{"compound": "ThPt3Si", "space_group": "I4mm", "method": "r²SCAN", "wavelength (dip in reflectance) [nm]": 610, "reflectance (dip in reflectance) [%]": 38}
{"compound": "Sc4HfGa5", "space_group": "P4/mmm", "method": "r²SCAN", "wavelength (dip in reflectance) [nm]": 610, "reflectance (dip in reflectance) [%]": 47}
{"compound": "Y2ScAgC", "space_group": "P4/mmm", "method": "r²SCAN", "wavelength (dip in reflectance) [nm]": 600, "reflectance (dip in reflectance) [%]": 37}
{"compound": "LaYGe3", "space_group": "Cmcm", "method": "r²SCAN", "wavelength (dip in reflectance) [nm]": 470, "reflectance (dip in reflectance) [%]": 46}
{"compound": "AgAu2Zn5", "space_group": "I4/mmm", "method": "r²SCAN", "wavelength (dip in reflectance) [nm]": 490, "reflectance (dip in reflectance) [%]": 68}
{"compound": "La4GeP2S", "space_group": "P2/m", "method": "r2SCAN+rVV10", "wavelength (dip in reflectance) [nm]": 530, "reflectance (dip in reflectance) [%]": 29}
{"compound": "La2Pt2Te", "space_group": "I4/mmm", "method": "r2SCAN+rVV10", "wavelength (dip in reflectance) [nm]": 480, "reflectance (dip in reflectance) [%]": 37}
{"compound": "Hf4NbSn3", "space_group": "I4/mcm", "method": "r²SCAN", "wavelength (dip in reflectance) [nm]": 560, "reflectance (dip in reflectance) [%]": 42}
{"compound": "Y8CAs3S3", "space_group": "R-3m", "method": "r²SCAN", "wavelength (dip in reflectance) [nm]": 660, "reflectance (dip in reflectance) [%]": 17}
{"compound": "dititanium carbide", "space_group": "P-3m1", "method": "r²SCAN", "wavelength (dip in reflectance) [nm]": 600, "reflectance (dip in reflectance) [%]": 37}
{"compound": "BaCuBi", "space_group": "P-6m2", "method": "r2SCAN+rVV10", "wavelength (dip in reflectance) [nm]": 470, "reflectance (dip in reflectance) [%]": 35}
{"compound": "Ca2SnBi", "space_group": "P4/mmm", "method": "r2SCAN+rVV10", "wavelength (dip in reflectance) [nm]": 490, "reflectance (dip in reflectance) [%]": 35}